DFT (PBEsol) gives monoclinic YScO<sub>4</sub> in No. 8 (under an applied pressure of 6 GPa) a min. optical phonon freq. at Γ (imag. as negative) of 168.3 cm^-1.
r2SCAN meta-GGA predicts that orthorhombic Bi<sub>24</sub>V<sub>2</sub>O<sub>41</sub> in No. 16 has a G-modulus of 28.3 GPa, an elastic modulus (E) of 72.7 GPa, a Poisson's ratio ν of 0.29, a ρ of 8.81 g/cm³, a bulk modulus under hydrostatic loading of 56.2 GPa and a universal elastic anisotropy index of 0.56.
r2SCAN with HSE06 band edges gives a Ti dopant on a Ta site (Ti<sub>Ta</sub>) in trirutile magnesium ditantalate (under the most favorable growth conditions for the defect) (remark: further charges may be stable) an E<sub>form</sub> (E<sub>F</sub> at midgap) of 0.14 eV.
r2SCAN meta-GGA gives rhombohedral Ba<sub>3</sub>La<sub>3</sub>Ti<sub>4</sub>NbO<sub>18</sub> in No. 160 a m<sub>e</sub>* of 2.50 m_e.